{"formula": "Sb2S3", "sg": "C2/m", "case": "Mg_Sb, site 4i at 0.13 0 0.49", "xc": "HSE", "transition level ε(+1/-1) measured from the VBM [eV]": 0.22, "transition level ε(+1/-1) measured down from the CBM [eV]": 1.39}
{"formula": "Nb6MoIr", "sg": "Amm2", "xc": "r²SCAN", "density of states at the Fermi energy including spin-orbit interaction [per eV per atom]": 0.51}
{"formula": "CaAg (010)/BaSi2O5 (100)", "xc": "r2SCAN+rVV10", "remark": "this method failed a lab check: work of separation", "separation work [J m⁻²]": 0.82}
{"formula": "Hf2GaSb3", "sg": "P-4m2", "case": "(100) surface, ending in HfSb2 over HfGaSb", "xc": "r²SCAN", "WF [eV]": 4.35}
{"formula": "cubic CuI (100)/InAs (100) stack, fit 3", "xc": "r2SCAN+rVV10 with dielectric-dependent hybrid r2SCAN band edges", "remark": "not checked against measurements", "valence-band edge of CuI above that of InAs [eV]": 0.11, "conduction-band edge of CuI above that of InAs [eV]": 2.76}
{"formula": "Sb (0001)–1L-BiOBr interface", "xc": "r2SCAN+rVV10", "work of adhesion W_adh for rigid separation [J m⁻²]": 0.243, "height of the monolayer above the substrate surface [Å]": 3.12, "WF of the contact [eV]": 4.58, "sheet-induced vacuum level shift [eV]": 0.0917}
{"formula": "ordered CdSe0.25S0.75", "sg": "Pmn21", "case": "S_i", "xc": "r2SCAN+rVV10 with HSE06 band edges", "zero-phonon line (ZPL) for electron capture at q = +1 [eV]": 1.52, "Franck–Condon relaxation energy on electron trapping by the +1 charge state [eV]": 0.44, "average phonon energy for electron capture in charge state +1 [meV]": 28, "S (Huang–Rhys, lower bound) for e⁻ capture at q = +1": 15.4, "classical electron capture barrier for charge state +1 [eV]": 0.67, "E_em (radiative e⁻ capture, initial charge +1) [eV]": 1.08}
{"formula": "Cr2Rh3", "sg": "I4/mmm", "xc": "r²SCAN", "occupation n_3d per Cr atom": 4.9, "centroid of the occupied Cr 3d PDOS (E_F = 0) [eV]": -1.97, "occupation n_4d per Rh atom": 8.2, "centroid of the occupied Rh 4d PDOS (E_F = 0) [eV]": -2.82}
{"formula": "YCr0.75P0.25O4", "sg": "I4122", "case": "random alloy", "xc": "HSE", "calculated band gap E_g [eV]": 2.10}
{"formula": "Sc2BiSb", "sg": "P63/mmc", "xc": "r2SCAN+rVV10", "volume-normalized absorption cross section of a small nanosphere in water (400–700 nm) [μm²/μm³]": 12, "volume-normalized absorption cross section of a small nanosphere in water (700–1350 nm) [μm²/μm³]": 4.4}
{"formula": "Al3Ti4N7", "sg": "P3m1", "case": "spin-orbit: if heavy", "xc": "r2SCAN with the coupling to phonons", "Sommerfeld coefficient γ (r2SCAN, SOC-corrected where applicable) [mJ/(mol K²)]": 19.45}
{"formula": "Ni4Ga3Ge", "sg": "R3", "xc": "r²SCAN", "formation energy from the elements [eV/atom]": -0.36}